Simulation summary

InGaSTe in P-3m1, -1.5% biaxial strain parallel to (0001), zero out-of-plane strain; PBEsol+D3; total energy per atom referenced to zero strain 4.177 meV atom⁻¹; average in-plane stress (σ<sub>xx</sub> + σ<sub>yy</sub>)/2 (tensile > 0) -1.531 GPa
CaZn<sub>7</sub>O<sub>12</sub> in Im-3, biaxially strained by +3% in the (001) plane; r2SCAN (remark: doubtful); total energy per atom referenced to zero strain 10.60 meV atom⁻¹
Sr<sub>2</sub>ZnTe<sub>2</sub>F<sub>2</sub> in P-4m2, biaxially strained by +2.4% in the (100) plane; LDA; total energy per atom referenced to zero strain 8.548 meV atom⁻¹; average in-plane stress (σ<sub>xx</sub> + σ<sub>yy</sub>)/2 (tensile > 0) 2.443 GPa
orthorhombic tridymite (SiO<sub>2</sub>) in C222<sub>1</sub>, uniaxial strain ε = +2% along [100]; PET-OMat-S (machine-learned potential); total energy per atom referenced to zero strain 1.273 meV atom⁻¹; axial stress under uniaxial loading (tensile positive) 1.243 GPa
Zr<sub>3</sub>ReAl<sub>3</sub>Si<sub>2</sub> in P-62m, uniaxial strain ε = +3% along [0001]; PET-OMAD-S (machine-learned potential); total energy per atom referenced to zero strain 7.327 meV atom⁻¹; axial stress under uniaxial loading (tensile positive) 4.580 GPa
4H hexagonal Ag, uniaxial strain ε = -1.2% along [11-20]; EAM (force field); total energy per atom referenced to zero strain 0.842 meV atom⁻¹; axial stress under uniaxial loading (tensile positive) -1.349 GPa
Mn2RhB2 in Cmmm, +3% shear strain between [010] and [001]; HSE12s (remark: doubtful); total energy per atom referenced to zero strain 3.846 meV atom⁻¹; tangential stress 3.661 GPa
LiNbO2 in P63/mmc, -1% uniaxial strain along [11-20]; r2SCAN; total energy per atom referenced to zero strain 1.253 meV atom⁻¹; axial stress under uniaxial loading (tensile positive) -4.252 GPa
ordered Pd<sub>4</sub>Te<sub>0.5</sub>S<sub>0.5</sub> in P-4, biaxially strained by -0.8% in the (001) plane; CHGNet 0.3.0 (machine-learned potential); total energy per atom referenced to zero strain 0.426 meV atom⁻¹; average in-plane stress (σ<sub>xx</sub> + σ<sub>yy</sub>)/2 (tensile > 0) -0.609 GPa
Na2PdC2 in P-3m1, -1.2% uniaxial strain along [0001]; LDA; total energy per atom referenced to zero strain 3.168 meV atom⁻¹; axial stress under uniaxial loading (tensile positive) -5.052 GPa
Hf<sub>2</sub>ZrTiO<sub>8</sub> in Pm, uniaxial strain ε = +1% along [001]; PET-MAD-S 1.6 (machine-learned potential); total energy per atom referenced to zero strain 0.273 meV atom⁻¹; axial stress under uniaxial loading (tensile positive) 0.418 GPa
FeCoMn in Pnma, uniaxial strain ε = +1% along [010]; MACE-MPA-0 (machine-learned potential); total energy per atom referenced to zero strain 0.988 meV atom⁻¹; axial stress under uniaxial loading (tensile positive) 2.880 GPa
Si<sub>2</sub>CN<sub>4</sub> in Aea2, biaxially strained by +1% in the (001) plane; r2SCAN+D4; total energy per atom referenced to zero strain 3.377 meV atom⁻¹; average in-plane stress (σ<sub>xx</sub> + σ<sub>yy</sub>)/2 (tensile > 0) 4.163 GPa
YScAl2N4 in R3m, -2.4% biaxial strain in the (10-10) plane, other dimensions held; r2SCAN; total energy per atom referenced to zero strain 22.63 meV atom⁻¹; average in-plane stress (σ<sub>xx</sub> + σ<sub>yy</sub>)/2 (tensile > 0) -14.65 GPa
Mg<sub>3</sub>NbAu<sub>4</sub> in P4/mmm, biaxially strained by -1% in the (001) plane; PET-OMat-S (machine-learned potential); total energy per atom referenced to zero strain 0.430 meV atom⁻¹; average in-plane stress (σ<sub>xx</sub> + σ<sub>yy</sub>)/2 (tensile > 0) -0.381 GPa
YHBrI in P63mc, -1% uniaxial strain along [0001]; rVV10; total energy per atom referenced to zero strain 0.280 meV atom⁻¹; axial stress under uniaxial loading (tensile positive) -0.372 GPa
MnGa in Cmcm, shear strain of +2.4% between the [100] and [010] directions; PET-OMat-S (machine-learned potential); total energy per atom referenced to zero strain -0.077 meV atom⁻¹; tangential stress 0.010 GPa
cubic SrTiO<sub>3</sub> in Pm-3m, shear strain of +1.12% between the [110] and [001] directions; PET-OMAD-S+D3(BJ) (machine-learned potential); total energy per atom referenced to zero strain 0.518 meV atom⁻¹; tangential stress 1.283 GPa
Mn<sub>2</sub>CoIn in F-43m, biaxially strained by -1.5% in the (111) plane; CHGNet 0.3.0 (machine-learned potential) (remark: not the ground state); total energy per atom referenced to zero strain 3.473 meV atom⁻¹; average in-plane stress (σ<sub>xx</sub> + σ<sub>yy</sub>)/2 (tensile > 0) -2.598 GPa
ZnCN<sub>2</sub> in R-3m, biaxially strained by -1.6% in the (11-20) plane; vdW-DF-cx; total energy per atom referenced to zero strain 5.129 meV atom⁻¹; average in-plane stress (σ<sub>xx</sub> + σ<sub>yy</sub>)/2 (tensile > 0) -4.821 GPa
BeCu<sub>2</sub>SnTe<sub>4</sub> in I-4, uniaxial strain ε = -2.4% along [100]; SCAN+rVV10; total energy per atom referenced to zero strain 2.207 meV atom⁻¹; axial stress under uniaxial loading (tensile positive) -0.993 GPa
Ga<sub>7</sub>N<sub>2</sub>P<sub>2</sub>As<sub>3</sub> in R3m, shear strain of +1.2% between the [0001] and [1-100] directions; PET-MAD-S 1.6 (machine-learned potential); total energy per atom referenced to zero strain 0.336 meV atom⁻¹; tangential stress 0.514 GPa
β-BeO, uniaxial strain ε = +0.5% along [001]; r2SCAN; total energy per atom referenced to zero strain 0.199 meV atom⁻¹; axial stress under uniaxial loading (tensile positive) 2.120 GPa
Sc2InAlN4 in Cmmm, -3% biaxial strain in the (100) plane; LDA; total energy per atom referenced to zero strain 30.86 meV atom⁻¹; average in-plane stress (σ<sub>xx</sub> + σ<sub>yy</sub>)/2 (tensile > 0) -16.12 GPa